DFT results

We ran r2SCAN on Mg2Rh4GaGe (space group P4/mmm) and found that its nearest-neighbour bond length d(Mg–Rh) is 2.61 Å, its nearest-neighbour bond length d(Rh–Ge) is 2.61 Å and its nearest-neighbour bond length d(Rh–Ga) is 2.63 Å.

We ran r2SCAN+U and HSE06 on Na2CoSi4O10 (space group P-1) and found that its static dielectric constant ε0 is 5.9.